| compound | space group | functional | remark | result |
|---|---|---|---|---|
| In | Im-3m | AM05 | - | cell volume 51.66 Å³; number of atoms in the cell 2 |
| Ru3Cu3Al2 | R-3m, #166 | DFT (PBEsol) | - | volume of the conventional unit cell (hexagonal axes) 304.5 Å³; number of atoms in the cell 24 |
| Al5N6 | Imm2, #44 | r2SCAN meta-GGA | - | volume of the unit cell (Z = 4) 512.6 Å³ |
| Cd2SSe | P3m1, #156 | DFT (PBE) | - | cell volume V 111.7 Å³; number of formula units Z 1 |
| HfZrN2 | P-6m2 | DFT (PBE) | - | conventional cell volume 47.72 Å³; number of formula units Z 1 |
| CdCo2AsP | I4mm, #107 | HSE06 hybrid DFT | doubtful | unit cell volume (Z = 2) 144.0 Å³ |
| beta-lithium phosphate | Pmn21, #31 | DFT (PBE) | - | cell volume (16 atoms) 159.4 Å³; volume per atom 9.960 Å³ |
| tetragonal lanthanum oxyfluoride | - | PET-OMAD-S+D3(BJ) (machine-learned potential) | - | cell volume 98.14 Å³; number of formula units Z 2 |
| Ba2BiNbO6 | R-3 | DFT (PBE) | - | conventional cell volume (hexagonal axes, Z = 3) 483.0 Å³ |
| CoPd3Ag5Sn3 | P3m1 | MACE-MPA-0 (machine-learned potential) | - | volume of the conventional unit cell (Z = 1) 212.8 Å³ |
| HfTaN2 | P-6m2 | DFT (PBE) | - | conventional cell volume 44.13 Å³; number of formula units Z 1; volume per atom 11.03 Å³ |
| ordered Ta0.1Nb0.9 | P4/mmm, #123 | DFT (PBEsol) | - | cell volume V (10 atoms) 174.5 Å³ |
| W4SeTe7 | Pm, #6 | r2SCAN+rVV10 | - | volume of the unit cell 302.8 Å³; number of formula units Z 1; volume per atom 25.24 Å³ |
| CsRbIrClBr5 | Imm2, #44 | PET-OMat-S (machine-learned potential) | - | cell volume 627.6 Å³; number of formula units Z 2 |
| Lu2PtO2 | P-3m1, #164 | r2SCAN+rVV10 | - | unit cell volume 78.60 Å³; number of atoms in the cell 5 |
| Ta4CrW3N4 | I4mm, #107 | DFT (PBEsol) | - | volume of the conventional unit cell (Z = 2) 286.1 Å³; volume per atom 11.92 Å³ |
| Ag2HgSiS3Se | Cm, #8 | PET-MAD-S 1.6 (machine-learned potential) | - | cell volume V 370.4 Å³; number of formula units Z 2 |
| Zr2TiPt9 | P-3m1, #164 | EAM (force field) | - | cell volume 200.9 Å³; number of formula units Z 1 |
| YCu6O8Br | Fm-3m, #225 | r2SCAN meta-GGA | - | volume of the unit cell 778.2 Å³; number of formula units Z 4 |
| Ti2V3C5 | R-3m, #166 | r2SCAN meta-GGA | - | unit cell volume (hexagonal axes) 280.5 Å³; number of formula units Z 3 |
| La2Lu4IrTe2 | Amm2 | optPBE-vdW | - | unit-cell volume (Z = 2) 504.2 Å³ |
| Ni4Cu2Al | P21/m, #11 | r2SCAN meta-GGA | - | unit cell volume (14 atoms) 154.4 Å³ |
| SrNi2Pt3 | P6/mmm | r2SCAN meta-GGA | - | unit cell volume 101.4 Å³; number of formula units Z 1 |
| Ag5In | R32, #155 | r2SCAN meta-GGA | - | unit-cell volume (hexagonal axes) 322.9 Å³; number of formula units Z 3 |